Computed values

## Zn7Ga4Al in P-3m1, No. 164
r²SCAN results
energy above the convex hull: 71 meV per atom
cohesive energy per atom: 2.03 eV/atom
DOS at EF: 0.27 per eV per atom
unrenormalised electronic heat capacity coefficient: 7.6 mJ/(mol K²)
theoretical density: 6.81 g cm⁻³

## Ag2CdGeS4 in I-42m
r²SCAN results
heat capacity at 50 K and constant volume: 72.0 J/(mol K)
heat capacity at 100 K and constant volume: 120.0 J/(mol K)
heat capacity at 200 K and constant volume: 168.0 J/(mol K)
heat capacity at 298 K and constant volume: 183.2 J/(mol K)
heat capacity at 600 K and constant volume: 195.2 J/(mol K)
heat capacity at 1000 K and constant volume: 197.6 J/(mol K)